Calculated properties

When Sr2Pd5Ga3 (Ibam) is calculated with r2SCAN meta-GGA, the energy above the ground-state hull is 73 meV atom⁻¹, the cohesive energy is 3.98 eV atom⁻¹, the electronic DOS g(EF) is 0.40 per eV per atom, the band-structure Sommerfeld coefficient γ_band is 9.4 mJ/(mol K²) and the mass per unit volume is 7.63 g/cc.